DFT results

crystal	symmetry	system	method	remark	result	experiment
In3La2S6Y	C2/m, no. 12	(010)-plane biaxial strain: +0.75%	WC	-	hole mass (harmonic mean over directions) 0.350 m_e	-
wurtzite GaAs	P63mc	+1.8% shear strain between [0001] and [1-100]	PBEsol+D3(BJ)	-	hole mass (harmonic mean over directions) 0.103 m_e; energy relative to the unstrained cell 0.787 meV/atom; shear stress 0.623 GPa	unstrained GaAs (F-43m): hole mass 0.5 m_e (averaged)
AuInTe2	P1, no. 1	-	rVV10	doubtful: the gap is so narrow that the bands may be inverted	hole mass (harmonic mean over directions) 0.492 m_e	-
BaH3In3Sn3Sr2	R3, no. 146	-	LDA	-	hole mass (harmonic mean over directions) 0.099 m_e; energy of mixing from BaInSnH and SrInSnH in the P3m1 structure 0.037 meV/atom	-
AlCuTe2	Pmn2_1, no. 31	-	r2SCAN	-	hole mass (harmonic mean over directions) 0.428 m_e	-
BeInAlSe2S2	C2	-	LDA	-	hole mass (harmonic mean over directions) 0.474 m_e; energy of mixing from BeInAlSe4 and BeInAlS4 in the I-4 structure 4.165 meV/atom	-
BaF10Ga2Sr	Imm2, no. 44	-	r2SCAN	doubtful	hole mass (harmonic mean over directions) 4.181 m_e	-
KRbBr2F2	Cmme	2 + 2 superlattice	PBEsol	doubtful	hole mass (harmonic mean over directions) 2.106 m_e	-
Si2CN4	Aea2	-4.5% biaxial strain in the (010) plane, other dimensions held	GFN1-xTB (tight binding)	-	hole mass (harmonic mean over directions) 2.252 m_e; energy relative to the unstrained cell 44.86 meV/atom; mean in-plane stress, positive in tension -10.90 GPa	-
C10H18Br2Sb4Te2Sn	P-1, no. 2	-	LDA	-	hole mass (harmonic mean over directions) 1.301 m_e	-
Cd3HgS2Se2	P3m1	-	GLLB-SC	-	hole mass (harmonic mean over directions) 0.215 m_e	-
CdPb4S3Se2	R3m, no. 160	-	r2SCAN	-	hole mass (harmonic mean over directions) 0.246 m_e	-
CdHgTe4Zn2	I-42m, no. 121	-	r2SCAN	-	hole mass (harmonic mean over directions) 0.167 m_e	-
InNa4Rh3Se8	R-3m, no. 166	-	MGGAC	-	hole mass (harmonic mean over directions) 0.804 m_e	-
wurtzite GaP	P6_3mc, no. 186	pressurized to 2 GPa	PBEsol	-	hole mass (harmonic mean over directions) 0.270 m_e	GaP (sphalerite, F-43m) at ambient pressure: hole mass 0.67 m_e
Mg6S5Se	P-62m, no. 189	-	HLE16	-	hole mass (harmonic mean over directions) 0.716 m_e	-